DFT results

Compound, Space group, Method, Bulk/shear modulus ratio, Speed of longitudinal sound waves [km/s], Shear sound velocity [km/s], Average sound speed v_avg [km/s], Debye temperature [K], Minimum lattice thermal conductivity [W/m-K]
NaCdAs, Pnma, r2SCAN, 1.98, 3.81, 2.10, 2.34, 246, 0.56